Computed values

Formula; Space group; System; Functional; Remark; Result
monoclinic N3 W1 Y1; P2₁/m; Yᵢ center; HSE06 hybrid DFT; -; "transition level ε(2+/3+) measured from the VBM 1.76 eV; transition level ε(2+/3+) measured down from the CBM 0.63 eV; transition level ε(+/2+) measured from the VBM 2.08 eV; transition level ε(+/2+) measured down from the CBM 0.31 eV; transition level ε(0/+) measured from the VBM 2.22 eV; transition level ε(0/+) measured down from the CBM 0.16 eV"
Bi4Ge3O12; I-43d; Sb on Ge's site; HSE06 hybrid DFT; -; "transition level ε(-/+) measured from the VBM 2.66 eV; transition level ε(-/+) measured down from the CBM 2.30 eV"
tetragonal strontium lanthanum gallate; I4mm; Hᵢ center; HSE06 hybrid DFT; -; "transition level ε(-/+) measured from the VBM 3.44 eV; transition level ε(-/+) measured down from the CBM 1.35 eV"
half-Heusler ScNiSb; -; Sn_Sb center; r²SCAN with HSE06 band edges; Its formation energy is below zero at every Fermi level, so either the crystal takes up this defect in bulk, or a competing phase that would limit it isn't listed; "transition level ε(-/0) measured from the VBM 0.02 eV; transition level ε(-/0) measured down from the CBM 0.37 eV"
Au₃NbTe₄; P4̄3m; dysprosium substituting for gold; r²SCAN+rVV10 with HSE06 band edges; 4f levels left out; "transition level ε(+/2+) measured from the VBM 0.22 eV; transition level ε(+/2+) measured down from the CBM 1.35 eV; transition level ε(0/+) measured from the VBM 0.80 eV; transition level ε(0/+) measured down from the CBM 0.77 eV"
monoclinic Mg2 O8 Pt3; C2/m; V_O center, site 4i at 0.1 0 0.36; DD-RSH-CAM; further charges may be stable; "transition level ε(-/0) measured from the VBM 2.70 eV; transition level ε(-/0) measured down from the CBM 1.43 eV; transition level ε(2-/-) measured from the VBM 3.16 eV; transition level ε(2-/-) measured down from the CBM 0.97 eV"
Mg2Zn3SeS4; I-4m2; N on S's site, site 4f at 0 0.5 0.64; r²SCAN with HSE06 band edges; -; "transition level ε(-/0) measured from the VBM 0.84 eV; transition level ε(-/0) measured down from the CBM 2.69 eV"
rutile SnO2; P42/mnm; Ga on Sn's site next to In on Sn's site; HSE06 hybrid DFT; the host may rearrange around Ga_Sn–In_Sn(0); "transition level ε(-/0) measured from the VBM 1.00 eV; transition level ε(-/0) measured down from the CBM 1.84 eV"
hexagonal gallium mononitride; -; V_Ga–Be_Ga; HSE06 hybrid DFT; "Be_Ga–v_Ga(-4) may not be converged; Be_Ga–v_Ga can rearrange into a lower defect"; "transition level ε(4-/3-) measured from the VBM 3.13 eV; transition level ε(4-/3-) measured down from the CBM 0.07 eV"
monoclinic Se2 Sr1 Te1; Pm; Cl_Se center, site 2c at 0.51 0.25 0.14; DD-RSH-CAM; -; "transition level ε(0/+) measured from the VBM 0.97 eV; transition level ε(0/+) measured down from the CBM 0.00 eV"
beta-tantalum oxide nitride; P2₁/c; Taᵢ center; HSE06 hybrid DFT; further charges may be stable; "transition level ε(4+/5+) measured from the VBM 1.16 eV; transition level ε(4+/5+) measured down from the CBM 1.99 eV; transition level ε(3+/4+) measured from the VBM 1.54 eV; transition level ε(3+/4+) measured down from the CBM 1.61 eV; transition level ε(2+/3+) measured from the VBM 2.16 eV; transition level ε(2+/3+) measured down from the CBM 0.99 eV"
B6O; R-3m; C on O's site; r²SCAN with HSE06 band edges; further charges may be stable; "transition level ε(-/0) measured from the VBM 2.12 eV; transition level ε(-/0) measured down from the CBM 0.68 eV"
2H-WS2; P63/mmc; Tm on W's site; HSE06 hybrid DFT; "further charges may be stable; 4f levels left out"; "transition level ε(-/0) measured from the VBM 0.21 eV; transition level ε(-/0) measured down from the CBM 1.45 eV"
baddeleyite-type hafnium(IV) oxide; -; S_O–C_O; PBE0; "C_O–S_O(+4) may not be converged; a level of C_O–S_O may be missing"; transition level ε(2+/4+) measured from the VBM 2.87 eV
alpha-Al2O3; R-3c; Zn on Al's site next to interstitial Cu; r2SCAN meta-GGA; "the host may rearrange around Zn_Al–Cu_i(-2); Zn_Al–Cu_i can rearrange into a lower defect"; transition level ε(2-/0) measured from the VBM 6.72 eV
tetragonal Ca1 Cu1 N1; P4₂/mmc; O_N center; HSE06 hybrid DFT; further charges may be stable; "transition level ε(0/+) measured from the VBM 1.37 eV; transition level ε(0/+) measured down from the CBM 0.01 eV"
orthorhombic Ca1 O4 Y2; Cmcm; V_Y center; HSE06 hybrid DFT; -; "transition level ε(2+/3+) measured from the VBM 0.48 eV; transition level ε(2+/3+) measured down from the CBM 4.24 eV; transition level ε(+/2+) measured from the VBM 0.87 eV; transition level ε(+/2+) measured down from the CBM 3.85 eV; transition level ε(2-/+) measured from the VBM 1.26 eV; transition level ε(2-/+) measured down from the CBM 3.46 eV"
rhombohedral Al2 B2 Ba1 O7; R32; V_O center, site 18f at 0.03 0.57 0.93; HSE06 hybrid DFT; -; "transition level ε(0/2+) measured from the VBM 2.64 eV; transition level ε(0/2+) measured down from the CBM 3.74 eV; transition level ε(-/0) measured from the VBM 6.13 eV; transition level ε(-/0) measured down from the CBM 0.26 eV"
monoclinic Mo2 O9 Sb1 Y1; C2/c; N_O center, site 8f at 0.19 0.41 0.92; r²SCAN with HSE06 band edges; -; "transition level ε(-/0) measured from the VBM 1.69 eV; transition level ε(-/0) measured down from the CBM 2.54 eV"
4H-carborundum; P6₃mc; Sc_Si–C_Si; r2SCAN meta-GGA; -; "transition level ε(0/+) measured from the VBM -0.21 eV; transition level ε(-/0) measured from the VBM 0.88 eV"
tetragonal F2 Sr2 Te1; I4/mmm; Teᵢ center; r²SCAN with HSE06 band edges; further charges may be stable; "transition level ε(2-/-) measured from the VBM 2.92 eV; transition level ε(2-/-) measured down from the CBM 0.20 eV"
CuAlTeSe; Cc; Te vacancy; DD-RSH-CAM; further charges may be stable; "transition level ε(0/2+) measured from the VBM 0.59 eV; transition level ε(0/2+) measured down from the CBM 2.13 eV; transition level ε(2-/0) measured from the VBM 2.30 eV; transition level ε(2-/0) measured down from the CBM 0.42 eV"
cubic Al6 Cd4 Mo1 O16; I4̄3m; V_O center, site 24g at 0.14 0.14 0.57; r²SCAN with HSE06 band edges; further charges may be stable; "transition level ε(+/2+) measured from the VBM 2.90 eV; transition level ε(+/2+) measured down from the CBM 1.85 eV; transition level ε(0/+) measured from the VBM 3.19 eV; transition level ε(0/+) measured down from the CBM 1.56 eV"
zinc-blende InP; F-43m; O on P's site next to a vacancy of P; r2SCAN meta-GGA; "the host may rearrange around O_P–v_P(+2); the host may rearrange around O_P–v_P(0)"; transition level ε(0/2+) measured from the VBM 0.44 eV
ZrSiO4; I41/amd; Al on Si's site next to Y on Zr's site; HSE06 hybrid DFT; -; "transition level ε(-/0) measured from the VBM 0.42 eV; transition level ε(-/0) measured down from the CBM 6.03 eV; transition level ε(2-/-) measured from the VBM 1.14 eV; transition level ε(2-/-) measured down from the CBM 5.31 eV"
orthorhombic La4 O8 Si1; Pnma; V_O center, site 8d at 0.0 0.51 0.26; r²SCAN with HSE06 band edges; -; "transition level ε(+/2+) measured from the VBM 3.81 eV; transition level ε(+/2+) measured down from the CBM 1.90 eV; transition level ε(0/+) measured from the VBM 4.68 eV; transition level ε(0/+) measured down from the CBM 1.02 eV; transition level ε(-/0) measured from the VBM 4.86 eV; transition level ε(-/0) measured down from the CBM 0.84 eV"
3R-silver indium oxide; -; Ag_In center; r²SCAN with HSE06 band edges; -; "transition level ε(+/2+) measured from the VBM 0.07 eV; transition level ε(+/2+) measured down from the CBM 1.55 eV; transition level ε(0/+) measured from the VBM 0.48 eV; transition level ε(0/+) measured down from the CBM 1.13 eV; transition level ε(-/0) measured from the VBM 1.34 eV; transition level ε(-/0) measured down from the CBM 0.27 eV"
monoclinic Cu2 In2 S5 Zn1; Cm; Zn_Cu center, site 2a at 0 0 0; HSE06 hybrid DFT; -; "transition level ε(0/+) measured from the VBM 1.14 eV; transition level ε(0/+) measured down from the CBM 0.02 eV"
orthorhombic Ag1 Rb1 Se4; P2₁2₁2₁; Hᵢ center; r²SCAN+rVV10 with HSE06 band edges; -; "transition level ε(0/+) measured from the VBM 0.75 eV; transition level ε(0/+) measured down from the CBM 1.20 eV; transition level ε(-/0) measured from the VBM 0.78 eV; transition level ε(-/0) measured down from the CBM 1.16 eV"
Sc2(CN2)3; R-3c; Sc vacancy; r²SCAN with HSE06 band edges; -; "transition level ε(3-/2-) measured from the VBM 1.99 eV; transition level ε(3-/2-) measured down from the CBM 2.67 eV"
trigonal Al3 Ge2 O14 Sb1 Sr3; P321; Si_Al center; DD-RSH-CAM; -; "transition level ε(-/+) measured from the VBM 6.25 eV; transition level ε(-/+) measured down from the CBM 1.35 eV"
quartz (silicon(IV) oxide); P3₂21; V_O–S_O; r2SCAN meta-GGA; "S_O–v_O(+2) has rearranged away from the named sites; S_O–v_O(+2) may not be converged"; transition level ε(0/2+) measured from the VBM 1.80 eV